DFT results

r2SCAN predicts that Hf2Pb in P63/mmc has a density of 14.08 g/cm³, an energy above competing phases of 76 meV/atom, a cohesive energy of 5.23 eV/atom and a states at Fermi level of 0.39 per eV per atom. r2SCAN+U predicts that Fe3ScO6 in P21 has a density of 4.61 g/cm³ and an energy above competing phases of 51 meV/atom. r2SCAN+rVV10 gives ZrOTe in P4/nmm a density of 6.53 g/cm³, an energy above competing phases of 21 meV/atom and a cohesive energy of 6.19 eV/atom. r2SCAN gives Al2NiY in Cmcm a density of 4.72 g/cm³, an energy above competing phases of -39 meV/atom, a cohesive energy of 4.67 eV/atom and a states at Fermi level of 0.38 per eV per atom. r2SCAN predicts that NiLi4N2 in Pmm2 has a density of 2.38 g/cm³, an energy above competing phases of 181 meV/atom, a cohesive energy of 3.18 eV/atom and a states at Fermi level of 0.23 per eV per atom. r2SCAN+U predicts that Mn2SiTeF6 in C2 has a density of 3.71 g/cm³. r2SCAN gives BaTiO in P4/nmm a density of 5.33 g/cm³, an energy above competing phases of 251 meV/atom, a cohesive energy of 4.89 eV/atom and a states at Fermi level of 0.48 per eV per atom. r2SCAN gives Ni2Si in I4/mmm a density of 6.63 g/cm³, an energy above competing phases of 145 meV/atom, a cohesive energy of 5.04 eV/atom and a states at Fermi level of 0.39 per eV per atom. Experiment gives Ni2Si (Pnma) a density of 7.2 g/cm³ (290 K). r2SCAN predicts that AlIrMn4 in Amm2 has a density of 8.68 g/cm³, an energy above competing phases of 19 meV/atom, a cohesive energy of 4.29 eV/atom and a states at Fermi level of 0.50 per eV per atom. r2SCAN+rVV10 gives amorphous Ti0.59Si0.3Nb0.11O2.05 (remark: a learned potential made the glass) a density of 3.397 g/cm³, a Young's modulus of 85.892 GPa, a mean coordination of the cations of 4.910, a mean bond length of 1.838 Å and a formation energy of -3.110 eV/atom. r2SCAN+U predicts that CuO in P-1 has a density of 6.57 g/cm³. Experiment gives CuO (monoclinic, C2/c) a density of 6.4 g/cm³ (298 K). r2SCAN predicts that CdMgGe2P4 in I-4 has a density of 3.793 g/cm³, a mean distance to the nearest neighbour of 2.387 Å, a lattice constant a of 5.756 Å, a lattice constant c of 10.72 Å and a mean distance from the Ge site to its 4 nearest neighbours of 2.333 Å.